[rVV10] Ga2IBr3 (space group Cm): volume of the conventional unit cell (12 atoms) = 415.2 Å³
[r2SCAN+rVV10] AlSn3Sb3 (space group P3m1, #156): conventional cell volume (77 atoms) = 2275 Å³
[DFT-r2SCAN] BiPtS (space group P213): volume of the unit cell (Z = 4) = 256.4 Å³
[r2SCAN+rVV10] Bi3GaSe6 (space group R3m, #160): unit-cell volume (hexagonal axes, 30 atoms) = 814.2 Å³
[r2SCAN+rVV10] molybdenum trioxide (space group P63/m, #176): volume of the unit cell = 359.3 Å³, number of formula units Z = 6, volume per atom = 14.97 Å³
[PBE+D3(BJ)] ScInSe2Te (space group R3m, #160): cell volume (hexagonal axes, 15 atoms) = 393.8 Å³
[r2SCAN+U+rVV10] MgMnInCl5 (space group C2/c, #15): cell volume = 832.3 Å³, number of atoms in the cell = 32
[HSEsol] Sr2NF (space group R-3m): cell volume (hexagonal axes) = 219.4 Å³, number of atoms in the cell = 12
[DFT-r2SCAN] Ta2NbFe3 (space group P4/mmm, #123): volume of the unit cell (6 atoms) = 86.58 Å³
[DFT-r2SCAN] LaCuZn (space group P-6m2, #187): unit cell volume = 64.86 Å³, number of atoms in the cell = 3
[HSE06+D3] antimony selenobromide (space group P3m1, #156): unit cell volume = 90.79 Å³, number of formula units Z = 1
[DFT-r2SCAN] YbPdSn2 (space group Cmcm, #63): unit cell volume (16 atoms) = 362.1 Å³, volume per atom = 22.63 Å³